Calculated properties

Compound  Space group  Theory  Result
antiperovskite Ca3SnO  Pm-3m  LDA  conventional cell volume 104.2 Å³; number of atoms in the cell 5
YThScGa6  P-6m2  r²SCAN  cell volume 186.6 Å³; number of atoms in the cell 9; volume per atom 20.73 Å³